orthorhombic Sr$_3$LaV$_2$O$_8$ (Amm2) by r2SCAN+U => convex hull distance ΔE$_{hull}$ 0.0 meV/atom, volumetric mass density 5.61 g cm⁻³
monoclinic Ba$_2$SiO$_2$S$_2$ (P2$_1$/m) by r2SCAN => convex hull distance ΔE$_{hull}$ 110 meV/atom, energy of cohesion 5.48 eV atom⁻¹, volumetric mass density 4.28 g cm⁻³
Cs2RbAu3 (P4/mmm) by r2SCAN => convex hull distance ΔE$_{hull}$ 13 meV/atom, energy of cohesion 2.40 eV atom⁻¹, volumetric mass density 6.98 g cm⁻³, ΔE$_f$ with SOC -0.279 eV atom⁻¹
rhombohedral Zn$_2$GaV$_3$O$_8$ (R$\bar{3}$) by r2SCAN+U => convex hull distance ΔE$_{hull}$ 8 meV/atom, volumetric mass density 5.39 g cm⁻³
Cs2AgTaS4 (Fddd) by r2SCAN+rVV10 => convex hull distance ΔE$_{hull}$ 0.0 meV/atom, energy of cohesion 4.43 eV atom⁻¹, volumetric mass density 4.46 g cm⁻³, ΔE$_f$ with SOC -1.253 eV atom⁻¹
monoclinic CsNpBS$_4$ (P2$_1$/m) by r2SCAN => convex hull distance ΔE$_{hull}$ 26 meV/atom, energy of cohesion 4.67 eV atom⁻¹, volumetric mass density 4.92 g cm⁻³, ΔE$_f$ with SOC -1.375 eV atom⁻¹
AlF3 (P4/mbm) by r2SCAN => convex hull distance ΔE$_{hull}$ 15 meV/atom, energy of cohesion 5.41 eV atom⁻¹, volumetric mass density 2.94 g cm⁻³ [measured: AlF3 (R-3c): cohesive energy 5.35 eV per atom (heats of formation); AlF3 (trigonal, R-3c): density 3.1 g/cm³]
orthorhombic RbOH (Cmc2$_1$) by r2SCAN => convex hull distance ΔE$_{hull}$ 0.0 meV/atom, energy of cohesion 3.38 eV atom⁻¹, volumetric mass density 3.61 g cm⁻³ [measured: RbOH (P21/m): density 3.203 g/cm³ (284 K)]
monoclinic TmHfF$_7$ (P2$_1$) by r2SCAN (remark: 4f levels left out) => convex hull distance ΔE$_{hull}$ 12 meV/atom, volumetric mass density 5.99 g cm⁻³, ΔE$_f$ with SOC -4.265 eV atom⁻¹
rhombohedral Li$_3$Sc$_3$TiS$_8$ (R$\bar{3}$m) by r2SCAN => convex hull distance ΔE$_{hull}$ 9 meV/atom, energy of cohesion 4.92 eV atom⁻¹, volumetric mass density 2.72 g cm⁻³
monoclinic Na$_2$Cr(CO$_3$)(PO$_4$) (P2$_1$/m) by r2SCAN+U => convex hull distance ΔE$_{hull}$ 4 meV/atom, volumetric mass density 2.86 g cm⁻³
monoclinic KFeNbSe$_3$ (P2$_1$/m) by r2SCAN => convex hull distance ΔE$_{hull}$ 28 meV/atom, energy of cohesion 4.25 eV atom⁻¹, volumetric mass density 5.00 g cm⁻³
triclinic Ni$_3$Mn$_2$Ti(PO$_4$)$_6$ (P1) by r2SCAN+U => convex hull distance ΔE$_{hull}$ 121 meV/atom, volumetric mass density 3.55 g cm⁻³
rhombohedral K$_4$Tb$_3$HoS$_8$ (R$\bar{3}$m) by r2SCAN+rVV10 => convex hull distance ΔE$_{hull}$ 0.0 meV/atom, volumetric mass density 4.29 g cm⁻³
monoclinic Ca$_8$AuZn$_2$ (Cm) by r2SCAN => convex hull distance ΔE$_{hull}$ 77 meV/atom, energy of cohesion 2.29 eV atom⁻¹, volumetric mass density 2.88 g cm⁻³, ΔE$_f$ with SOC -0.203 eV atom⁻¹
tetragonal K$_2$TlInSe$_4$ (I$\bar{4}$) by r2SCAN+rVV10 => convex hull distance ΔE$_{hull}$ 58 meV/atom, energy of cohesion 3.11 eV atom⁻¹, volumetric mass density 4.62 g cm⁻³, ΔE$_f$ with SOC -0.899 eV atom⁻¹
CsLaGeSe4 (P21) by r2SCAN+rVV10 => convex hull distance ΔE$_{hull}$ 0.0 meV/atom, energy of cohesion 4.27 eV atom⁻¹, volumetric mass density 4.90 g cm⁻³
LiPN2 (P43212) by r2SCAN => convex hull distance ΔE$_{hull}$ 19 meV/atom, energy of cohesion 4.58 eV atom⁻¹, volumetric mass density 2.92 g cm⁻³
tetragonal AgCuInGaSe$_4$ (I$\bar{4}$) by r2SCAN+rVV10 => convex hull distance ΔE$_{hull}$ 4 meV/atom, energy of cohesion 3.50 eV atom⁻¹, volumetric mass density 5.73 g cm⁻³
Li2Cr(CO3)(PO4) (P21) by r2SCAN+U => convex hull distance ΔE$_{hull}$ 27 meV/atom, volumetric mass density 2.86 g cm⁻³
triclinic (N$_2$)(AsF$_5$) (P1) by r2SCAN+rVV10 => convex hull distance ΔE$_{hull}$ 14 meV/atom, energy of cohesion 3.82 eV atom⁻¹, volumetric mass density 2.52 g cm⁻³
K2SiP2 (Ibam) by r2SCAN+rVV10 => convex hull distance ΔE$_{hull}$ 0.0 meV/atom, energy of cohesion 3.36 eV atom⁻¹, volumetric mass density 2.10 g cm⁻³
tetragonal Li$_2$SrCeF$_8$ (I$\bar{4}$) by r2SCAN => convex hull distance ΔE$_{hull}$ 4 meV/atom, energy of cohesion 5.13 eV atom⁻¹, volumetric mass density 4.17 g cm⁻³
triclinic C$_{18}$H$_{14}$O (P$\bar{1}$) by r2SCAN+rVV10 => convex hull distance ΔE$_{hull}$ 163 meV/atom, energy of cohesion 5.33 eV atom⁻¹, volumetric mass density 1.39 g cm⁻³
monoclinic C$_{10}$H$_{22}$N$_2$O (C2/c) by r2SCAN+rVV10 => convex hull distance ΔE$_{hull}$ 65 meV/atom, energy of cohesion 4.27 eV atom⁻¹, volumetric mass density 1.20 g cm⁻³
orthorhombic Tb$_2$Se$_3$ (Pnma) by r2SCAN (remark: 4f levels left out) => convex hull distance ΔE$_{hull}$ 13 meV/atom, volumetric mass density 7.45 g cm⁻³
Sr2CdPuO6 (P21/c) by r2SCAN+U => convex hull distance ΔE$_{hull}$ 12 meV/atom, volumetric mass density 7.06 g cm⁻³
triclinic C$_{14}$H$_{34}$N$_4$O$_4$ (P$\bar{1}$) by r2SCAN+rVV10 => convex hull distance ΔE$_{hull}$ 57 meV/atom, energy of cohesion 4.25 eV atom⁻¹, volumetric mass density 1.27 g cm⁻³
rhombohedral K$_8$H$_3$Br$_4$Cl (R$\bar{3}$m) by r2SCAN+rVV10 => convex hull distance ΔE$_{hull}$ 28 meV/atom, energy of cohesion 2.72 eV atom⁻¹, volumetric mass density 2.31 g cm⁻³
monoclinic CuNBr (P2$_1$/c) by r2SCAN+rVV10 => convex hull distance ΔE$_{hull}$ 43 meV/atom, energy of cohesion 3.68 eV atom⁻¹, volumetric mass density 4.09 g cm⁻³
trigonal K$_3$CaMn$_2$Br$_9$ (P$\bar{3}$m1) by r2SCAN+U+rVV10 => convex hull distance ΔE$_{hull}$ 69 meV/atom, volumetric mass density 3.46 g cm⁻³
monoclinic RbNp$_2$SbS$_8$ (Cm) by r2SCAN+rVV10 => convex hull distance ΔE$_{hull}$ 0.0 meV/atom, energy of cohesion 4.43 eV atom⁻¹, volumetric mass density 5.10 g cm⁻³, ΔE$_f$ with SOC -1.242 eV atom⁻¹